When Sc3TiN4 (No. 65) is calculated with r²SCAN, the number of electrons in occupied 3d states per Sc atom is 1.5, the DOS-weighted average of E − EF over occupied Sc 3d states is -4.01 eV, the number of electrons in occupied 3d states per Ti atom is 2.3, the DOS-weighted average of E − EF over occupied Ti 3d states is -3.94 eV, the number of electrons in occupied 2p states per N atom is 4.2 and the DOS-weighted average of E − EF over occupied N 2p states is -4.19 eV.
We ran r²SCAN on Sc6IrGe2 (No. 189) and found that its number of electrons in occupied 4p states per Ge atom is 3.5 and its DOS-weighted average of E − EF over occupied Ge 4p states is -2.50 eV.
We ran r²SCAN on BaRuGaP (No. 129) and found that its number of electrons in occupied 4p states per Ga atom is 2.1, its DOS-weighted average of E − EF over occupied Ga 4p states is -2.37 eV, its number of electrons in occupied 3p states per P atom is 3.8 and its DOS-weighted average of E − EF over occupied P 3p states is -4.26 eV.
We ran r²SCAN on Ti6Co5Zn (No. 71) and found that its number of electrons in occupied 3d states per Ti atom is 3.0, its DOS-weighted average of E − EF over occupied Ti 3d states is -2.19 eV, its number of electrons in occupied 3d states per Co atom is 7.8, its DOS-weighted average of E − EF over occupied Co 3d states is -2.69 eV, its number of electrons in occupied 3d states per Zn atom is 9.9 and its DOS-weighted average of E − EF over occupied Zn 3d states is -7.53 eV.
When Cs2Dy2US6 (No. 12) is calculated with r2SCAN+rVV10, the number of electrons in occupied 5p states per Cs atom is 6.0, the barycentre of the filled part of the Cs 5p band referenced to the valence band edge Ev is -8.93 eV, the number of electrons in occupied 5d states per Dy atom is 1.8, the number of electrons in occupied 6d states per U atom is 2.3, the number of electrons in occupied 5f states per U atom is 2.8 and the barycentre of the filled part of the U 5f band referenced to the valence band edge Ev is -0.70 eV.
We ran r2SCAN+rVV10 on Bi5Se5S2 (No. 12) and found that its number of electrons in occupied 6s states per Bi atom is 2.0, its DOS-weighted average of E − EF over occupied Bi 6s states is -11.49 eV, its number of electrons in occupied 6p states per Bi atom is 2.3, its number of electrons in occupied 4p states per Se atom is 4.6, its DOS-weighted average of E − EF over occupied Se 4p states is -3.47 eV and its number of electrons in occupied 3p states per S atom is 4.6.
When C14H15ClN4O (No. 2) is calculated with r2SCAN+rVV10, the number of electrons in occupied 2p states per C atom is 2.7, the barycentre of the filled part of the C 2p band referenced to the valence band edge Ev is -4.87 eV, the number of electrons in occupied 1s states per H atom is 0.7, the barycentre of the filled part of the H 1s band referenced to the valence band edge Ev is -5.44 eV, the number of electrons in occupied 2p states per O atom is 4.6 and the barycentre of the filled part of the O 2p band referenced to the valence band edge Ev is -3.25 eV.
When Ba2UN3 (No. 67) is calculated with r²SCAN, the number of electrons in occupied 5p states per Ba atom is 5.9, the barycentre of the filled part of the Ba 5p band referenced to the valence band edge Ev is -13.50 eV, the number of electrons in occupied 6d states per U atom is 2.2, the barycentre of the filled part of the U 6d band referenced to the valence band edge Ev is -3.36 eV, the number of electrons in occupied 5f states per U atom is 2.8 and the barycentre of the filled part of the U 5f band referenced to the valence band edge Ev is -2.01 eV.
We ran r2SCAN+rVV10 on K2NaScI6 (No. 146) and found that its number of electrons in occupied 3p states per K atom is 6.0, its barycentre of the filled part of the K 3p band referenced to the valence band edge Ev is -12.80 eV, its number of electrons in occupied 3d states per Sc atom is 1.6, its number of electrons in occupied 5p states per I atom is 5.5 and its barycentre of the filled part of the I 5p band referenced to the valence band edge Ev is -1.21 eV.